compound	space group	case	method	remark	result
TiNbVZn	P4mm	-	r²SCAN	-	energy above hull 90 meV/atom; cohesive energy 4.38 eV/atom; states at Fermi level 1.02 per eV per atom; unenhanced Sommerfeld coefficient 9.60 mJ/(mol K²); density 6.82 g/cm³
SrCa2MgRh	P4/mmm	-	r²SCAN	-	energy above hull 84 meV/atom; cohesive energy 2.81 eV/atom; states at Fermi level 0.63 per eV per atom; unenhanced Sommerfeld coefficient 7.45 mJ/(mol K²); density 3.05 g/cm³
IO2F (iodyl fluoride)	P212121, no. 19	-	r²SCAN+rVV10	-	vibrational entropy (50 K) 10.0 J/(mol K); vibrational entropy (100 K) 30.0 J/(mol K); vibrational entropy (200 K) 67.2 J/(mol K); vibrational entropy (298 K) 96.0 J/(mol K); vibrational entropy (600 K) 156.8 J/(mol K); vibrational entropy (1000 K) 205.6 J/(mol K)
doubly substituted Ni3Ga7 (Ni → Pd at 1 of 6 Ni sites, Ga → In at 4 of 14 Ga sites)	-	-	r²SCAN	it fails the test of stability	volume change on forming from the elements -10.62 %; heat of formation -0.2763 eV/atom; energy above competing phases 0.0681 eV/atom
ZrNi2Ga2	P4/nmm	-	r²SCAN	-	energy above hull 89 meV/atom; cohesive energy 4.63 eV/atom; states at Fermi level 0.59 per eV per atom; unenhanced Sommerfeld coefficient 6.90 mJ/(mol K²); density 7.85 g/cm³
RhRuMgSi	F-43m, no. 216	-	PBEsol+DMFT	-	electronic heat capacity coefficient γ 2.804 mJ/(mol K²)
Pt2Sr5	C2/c, no. 15	-	r²SCAN	-	energy above hull 7 meV/atom; cohesive energy 3.54 eV/atom; states at Fermi level 0.55 per eV per atom; unenhanced Sommerfeld coefficient 9.03 mJ/(mol K²); density 5.53 g/cm³; formation energy with spin-orbit coupling -0.595 eV/atom
VCrAs2	Pmc21	-	r²SCAN	-	energy above hull 0.0 meV/atom; cohesive energy 4.01 eV/atom; states at Fermi level 0.11 per eV per atom; unenhanced Sommerfeld coefficient 1.08 mJ/(mol K²); density 6.41 g/cm³
RuLaGe	P4/nmm, no. 129	-	r²SCAN	-	isochoric heat capacity (50 K) 26.7 J/(mol K); isochoric heat capacity (100 K) 52.2 J/(mol K); isochoric heat capacity (200 K) 67.5 J/(mol K); isochoric heat capacity (298 K) 71.4 J/(mol K); isochoric heat capacity (600 K) 74.1 J/(mol K); isochoric heat capacity (1000 K) 74.4 J/(mol K)
PdRhO2 delafossite	-	uniaxially strained by -1.6% along [0001]	PBEsol+DMFT	-	electronic heat capacity coefficient γ 1.820 mJ/(mol K²)
amorphous Si oxynitride with 67% N	-	-	r²SCAN+rVV10	a learned potential made the glass	vibrational entropy at 300 K 1.30 k_B per atom; zero-point energy 110 meV/atom
Ga2NiLaGe	Imm2, no. 44	-	r²SCAN	-	energy above hull 84 meV/atom; cohesive energy 4.24 eV/atom; states at Fermi level 0.26 per eV per atom; unenhanced Sommerfeld coefficient 3.10 mJ/(mol K²); density 7.38 g/cm³
SnGaZn2	I-42d, no. 122	-	r²SCAN	-	energy above hull 112 meV/atom; cohesive energy 2.15 eV/atom; states at Fermi level 0.32 per eV per atom; unenhanced Sommerfeld coefficient 3.04 mJ/(mol K²); density 6.55 g/cm³; formation energy with spin-orbit coupling 0.112 eV/atom
ZnSnSbAs	Cc	-	r²SCAN+rVV10, harmonic, at constant volume	-	harmonic heat capacity at 298 K by r2SCAN 95.2 J/(mol K)
CuLaBaO4	Fmm2, no. 42	-	PBEsol+DMFT	-	electronic heat capacity coefficient γ 6.489 mJ/(mol K²)
GaIn2Sc3N6	P2/m, no. 10	-	GGA-PBEsol	-	lowest optical phonon at the zone centre (negative if imaginary) 89.70 cm⁻¹; mean linear thermal expansion coefficient at 300 K 10.73 10⁻⁶/K; mean Grüneisen parameter at 300 K 2.163; heat capacity at constant pressure at 300 K 247.4 J/(mol K); entropy at 298.15 K 246.6 J/(mol K)